We ran r2SCAN+rVV10 on K2Fr2OI2 (I4/mmm) and found that its field gradient Vzz (Fr) is -18.5 ×10²¹ V/m², its field gradient's asymmetry (Fr) is 0.00, its field gradient Vzz (K) is -6.44 ×10²¹ V/m², its field gradient's asymmetry (K) is 0.24, its quadrupole coupling size (K) is 9.39 MHz and its highest NQR line (K) is 4.74 MHz.

We ran r2SCAN+rVV10 on BiOF (bismuth oxyfluoride) (Pnma) and found that its mean on site force constant (Bi) is 203 N/m, its mean on site force constant (O) is 155 N/m and its mean on site force constant (F) is 49 N/m.

We ran r2SCAN+rVV10 on C12HNF10 (C2) and found that its elastic constant (C44) is 9.4 GPa, its elastic constant (C55) is 7.5 GPa, its elastic constant (C66) is 3.9 GPa, its elastic constant (C15) is -9.6 GPa, its elastic constant (C25) is 1.5 GPa and its elastic constant (C35) is -0.2 GPa.

We ran PBEsol+DMFT on intermetallic MgTaCoAu (P4mm) (on the lattice of MgTaPtAu) and found that its largest lasting moment of a d shell in the paramagnet is 0.314 μB, its largest instantaneous moment of a d shell is 1.446 μB and its mass enhancement of the quasiparticles is 1.239.

When MgZn4S5 (P3m1) is calculated with Boltzmann equation in r2SCAN, the ratio of the best direction's lattice thermal conductivity to the worst's at 300 K by the Boltzmann equation in r2SCAN is 1.76, the lattice thermal conductivity in its worst direction at 300 K by the Boltzmann equation in r2SCAN is 13.04 W/(m K), the mean width of the phonons, as a share of their frequency, at 300 K by the Boltzmann equation in r2SCAN is 1.70 % and the mean lattice thermal conductivity in r2SCAN at 300 K is 19.6 W/(m K).

When Sc2ZnTiO6 (R-3) is calculated with DFT (PBEsol), the static dielectric constant is 34.3.

When an O_i⁰ center in intermetallic ZrMnZn4 (F-43m) (24-atom cell, from the pure elements) is calculated with r2SCAN+rVV10 (remark: doubtful: it includes the strain energy of another functional's geometry), the formation energy is -2.91 eV.

When Li2CrO4·2H2O (P212121) is calculated with HSE06 hybrid DFT, the calculated band gap is 4.53 eV.

When the gadolinium nickel oxide GdNi2O4 (C2/c) is calculated with r2SCAN+U, the electron density of states mass is 14 m_e, the effective density of conduction states at 300 K is 1.3e+21 per cm³, the distance to the next conduction band of its spin is 0.15 eV, the hole mass is 9.2 m_e, the hole density of states mass is 13 m_e and the effective density of valence states at 300 K is 1.1e+21 per cm³.

We ran r2SCAN+rVV10 on the cesium lead plutonium bromide CsPb2PuBr8 (P2/m) and found that its site moments (Pu) is 4.80 μB.

When the (110) AuCu3-type In3Y surface (YIn-terminated, with 2 In beneath and, on the other side, terminated by 2 In, with YIn beneath) is calculated with r2SCAN meta-GGA, the mean surface energy is 0.89 J/m² and the mean tensile surface stress averaged over directions is 1.3 N/m.

When the francium potassium iodide FrK5I6 (C2/m) is calculated with r2SCAN+rVV10, the mean Bader basin volume (Fr) is 45.0 Å³, the mean Bader basin volume (K) is 23.6 Å³ and the mean Bader basin volume (I) is 63.7 Å³.

When ZrSeCl (Pmmn) is calculated with r2SCAN+rVV10, the colour CIELAB (L*) is 55, the colour CIELAB (a*) is 21, the colour CIELAB (b*) is 4 and the colour CIELAB (C*) is 21.

When a Zr_i center in magnesium zirconium nitride MgZrN2 (I41/amd) is calculated with DD-RSH-CAM (remark: further charges may be stable), the transition level above valence band (+1/0) is 1.75 eV and the transition level below conduction band (+1/0) is 0.00 eV.

When the rubidium mercury vanadium bromide RbHgV2Br8 (C2/m) is calculated with r2SCAN+U+rVV10, the formation energy is -0.96 eV per atom.

When intermetallic V2RuIr (P21/m) is calculated with r2SCAN meta-GGA, the net spin moment (with spin-orbit coupling) is 0.55 μB per formula unit.

When AgPH2Se4 (P1) is calculated with r2SCAN meta-GGA, the energy above hull is 27 meV/atom, the cohesive energy is 2.69 eV/atom and the density is 4.02 g/cm³.

We ran PET-OMat-S (machine-learned potential) on RuPt2Ni2Si5 (P4mm) and found that its bulk modulus is 184 GPa.

We ran HSE06 hybrid DFT on Ga2Na2Te3Se (C2) and found that its calculated least direct gap is 2.42 eV, its calculated band gap with spin-orbit coupling is 2.27 eV and its calculated least direct gap with spin-orbit coupling is 2.27 eV.

We ran r2SCAN+D3(BJ)-ATM on an O_i⁰ center in intermetallic La4Pt (I4/m) (25-atom cell) and found that its density of states within about 0.4 eV of the Fermi level is 1.133 states/eV per atom.

We ran r2SCAN meta-GGA on the barium zirconium nitride Ba4ZrN4 (P-1) and found that its elastic constant (C11) is 90.6 GPa, its elastic constant (C12) is 42.5 GPa, its elastic constant (C13) is 43.1 GPa, its elastic constant (C22) is 80.9 GPa, its elastic constant (C23) is 46.8 GPa and its elastic constant (C33) is 92.5 GPa.

We ran r2SCAN+rVV10 shifted to the HSE06 gap on the potassium gallium antimonide KGaSb4 (Pnma) and found that its calculated onset above band gap is 0.14 eV, its onset of direct absorption at 10 per μm is 1.98 eV, its direct absorption at 589 nm is 17 per μm and its efficiency of an ideal solar cell 0.5 μm thick by direct absorption is 22.1 %.

We ran r2SCAN meta-GGA on the calcium copper phosphide CaCu3P2 (C2/m) and found that its nearest neighbours (P–P) is 2.30 Å, its nearest neighbours (Cu–P) is 2.31 Å and its nearest neighbours (Ca–P) is 2.94 Å.

When the strontium ruthenium zinc hydride SrRuZnH6 (R3m) (on the lattice of SrRuCdH6) is calculated with PBE0, the lowest optical phonon at the zone centre (negative if imaginary) is -62.90 cm⁻¹.

When intermetallic TiTaRh2 (P4/mmm) is calculated with r2SCAN meta-GGA, the resistivity times mean free path along worst axis is 10.2 ×10⁻¹⁶ Ω m².

We ran r2SCAN with HSE06 band edges on a Zn_Ga center in Ga2MgSiN4 (I-42m) (in the growth that favours it most) (remark: further charges may be stable) and found that its formation energy with Fermi level at valence band top (charge 0) is 2.43 eV and its formation energy with Fermi level at valence band top (charge -1) is 3.38 eV.

We ran r2SCAN shifted to the HSE06 gap on LiMnOsO6 (C2) and found that its calculated onset above band gap is 0.02 eV, its onset of direct absorption at 10 per μm is 1.72 eV, its direct absorption at 589 nm is 7.2 per μm and its efficiency of an ideal solar cell 0.5 μm thick by direct absorption is 29.2 %.

When intermetallic TaRuRhZn (F-43m) is calculated with r2SCAN meta-GGA, the plasma frequency is 1.87 eV, the rms Fermi velocity is 4.84 ×10⁵ m/s and the resistivity times mean free path is 72.3 ×10⁻¹⁶ Ω m².

We ran r2SCAN+rVV10 with HSE06 band edges on a H_i center in InSiTe3 (C2/m) (in the growth that favours it most) (remark: further charges may be stable) and found that its formation energy with Fermi level at valence band top (charge +1) is 0.85 eV and its formation energy with Fermi level at valence band top (charge -1) is 2.82 eV.

When CB electrons in K3Na(SO4)2 (tripotassium sodium disulfate) (P-3m1) is calculated with HSE06 + spin-orbit coupling, the Seebeck coefficient at 900 K (doping 1e+18 per cm³) is -550 μV/K, the Seebeck coefficient at 900 K (doping 1e+19 per cm³) is -353 μV/K and the Seebeck coefficient at 900 K (doping 1e+20 per cm³) is -168 μV/K.

When Rb3Pr2TbS6 (C2/m) is calculated with r2SCAN+rVV10, the nearest neighbours (Tb–S) is 2.79 Å, the nearest neighbours (Pr–S) is 2.88 Å and the nearest neighbours (Rb–S) is 3.30 Å.

When GaMgLuCaLi2N4 (P21/m) is calculated with r2SCAN meta-GGA, the shear modulus is 100 GPa and the Young's modulus is 237 GPa.